Simulation summary

V2(PO4)3 [R-3] by r2SCAN+U => unit cell volume (hexagonal axes) 1294 Å³, number of formula units Z 6, volume per atom 12.69 Å³
half-Heusler HfPtGe by PET-MAD-S 1.6+D3(BJ) (machine-learned potential) => unit-cell volume 226.6 Å³, number of formula units Z 4
K2ClBr [R-3m] by PBEsol+D3(BJ) => unit-cell volume (hexagonal axes) 366.6 Å³, number of formula units Z 3
dichromium triselenide [P-1] by r2SCAN => volume of the unit cell (Z = 4) 407.2 Å³
Ca3SnS4 [P4/mmm] by PET-OMat-S (machine-learned potential) => unit cell volume 191.0 Å³, number of atoms in the cell 8, volume per atom 23.87 Å³
Ba2TeBr2 [P-3m1] by r2SCAN+rVV10 => unit cell volume 198.6 Å³, number of formula units Z 1
Ta2CS [P-3m1] by r2SCAN => volume of the unit cell (Z = 2) 123.9 Å³
L12 Ni3Ge by MACE-MPA-0 (machine-learned potential) => cell volume 45.74 Å³, number of formula units Z 1